Calculated properties

[SevenNet-l3i5 (machine-learned potential)] cesium thallium trichloride (CsTlCl₃) in Fm3̄m, no. 225: volume of the conventional unit cell = 1462 Å³, number of formula units Z = 8, volume per atom = 36.55 Å³
[DFT-PBEsol] barium aluminum tantalate (Ba₂AlTaO₆) in Fm3̄m, no. 225: unit-cell volume = 505.5 Å³, number of atoms in the cell = 40
[PET-OMAD-S (machine-learned potential)] HgZnCd₄Be₂Se₈ in Cm, no. 8: unit-cell volume (32 atoms) = 778.5 Å³
[PET-MAD-S 1.6 (machine-learned potential)] Mo₃TiN₂ in Imm2, no. 44: conventional cell volume = 142.7 Å³, number of formula units Z = 2
[r²SCAN+rVV10] Sn7H in P-3m1: unit-cell volume = 506.6 Å³, number of formula units Z = 2
[r²SCAN+rVV10] MgLi₆Te₄ in R3̄m, no. 166: unit-cell volume (hexagonal axes, Z = 3) = 762.0 Å³
[DFT-r2SCAN] Cd₃AsBr₃ in Pm, no. 6: cell volume V (Z = 1) = 240.6 Å³
[DFT-r2SCAN] Hf₂ScSb in Cmcm, no. 63: cell volume V = 367.4 Å³, number of atoms in the cell = 16
[revPBE] Ga₃P₂As in I4̄m2, no. 119: volume of the conventional unit cell = 270.8 Å³, number of formula units Z = 2
[MACE-MPA-0 (machine-learned potential)] NbZrC₂ in R3̄m, no. 166: cell volume V (hexagonal axes, 12 atoms) = 146.3 Å³
[DFT-PBEsol] Zn₃Nb₄ in P6/mmm, no. 191: unit-cell volume = 110.0 Å³, number of formula units Z = 1
[DFT-PBEsol] C15 V₂Ta in Fd3̄m, no. 227: cell volume V = 350.5 Å³, number of atoms in the cell = 24, volume per atom = 14.60 Å³
[DFT-PBEsol] Ta₂CuInO₆ in R32, no. 155: conventional cell volume (hexagonal axes, 30 atoms) = 360.1 Å³
[r²SCAN+rVV10] NiRh₂V in P4/mmm, no. 123: unit cell volume (Z = 1) = 50.12 Å³
[DFT-PBEsol] Pb₂ZnBeSb₂As₂ in P1, no. 1: unit cell volume = 218.9 Å³, number of atoms in the cell = 8, volume per atom = 27.37 Å³
[GFN1-xTB (tight binding)] SnSi₅Ge₆ in Pm, no. 6: unit cell volume (12 atoms) = 285.5 Å³
[DFT-PBEsol] TiCr2 in Fd-3m: cell volume = 310.9 Å³, number of formula units Z = 8, volume per atom = 12.95 Å³
[SevenNet-l3i5 (machine-learned potential)] Ga₃NiMg₂ in R3̄m, no. 166: volume of the unit cell (hexagonal axes, Z = 3) = 293.5 Å³
[DFT-PBEsol] cadmium germanium nitride (CdGeN₂) in P3m1, no. 156: cell volume V = 53.65 Å³, number of formula units Z = 1
[r²SCAN+rVV10] SnP₂S₇ in Aea2, no. 41: cell volume = 1010 Å³, number of formula units Z = 4, volume per atom = 25.26 Å³
[DFT-r2SCAN] cubic perovskite cesium cadmium fluoride in Pm3̄m, no. 221: cell volume (Z = 1) = 90.37 Å³
[GAM] Cd₂Ba₂P₂O in I4/mmm, no. 139: conventional cell volume (Z = 2) = 364.4 Å³
[DFT-HSE06] rock salt yttrium nitride in Fm3̄m, no. 225: volume of the unit cell = 116.4 Å³, number of formula units Z = 4
[DFT (LDA)] thallium bismuth telluride (TlBiTe₂) in R3m, no. 160: cell volume V (hexagonal axes) = 394.2 Å³, number of formula units Z = 3, volume per atom = 32.85 Å³
[OFR2] Zr4Pt2CN in P-3m1: cell volume V = 126.9 Å³, number of formula units Z = 1
[DFT-r2SCAN] Sr₂TlLiO₄ in I4/mmm, no. 139: conventional cell volume = 243.0 Å³, number of atoms in the cell = 16, volume per atom = 15.19 Å³
[r²SCAN+rVV10] NpRbCsCl₆ in P3̄1c, no. 163: unit cell volume = 634.9 Å³, number of atoms in the cell = 18
[MACE-MPA-0 (machine-learned potential)] AgPt₃Ca₄ in R3̄m, no. 166: unit cell volume (hexagonal axes, 24 atoms) = 528.6 Å³, volume per atom = 22.02 Å³
[DFT-HSE06] CdAgRbSe₂ in I4̄m2, no. 119: unit cell volume = 282.3 Å³, number of atoms in the cell = 10, volume per atom = 28.23 Å³
[vdW-DF-cx] TiHf₃Se₈ in C2/m, no. 12: cell volume V = 569.2 Å³, number of formula units Z = 2, volume per atom = 23.72 Å³
[TM] TaCs₂OBr₃Cl₂ in Fmm2, no. 42: unit cell volume (Z = 4) = 1123 Å³
[DFT-PBEsol] PtRu₃ in Immm, no. 71: cell volume V = 114.4 Å³, number of formula units Z = 2